Computed values

| crystal | space group | functional | effective Coulomb repulsion μ* at a phonon energy scale of 25 meV |
|---|---|---|---|
| Zr2CN | R-3m | a calculation of the electrons' pair interaction (RPA screening on LDA's bands, with Morel-Anderson retardation) | 0.08 |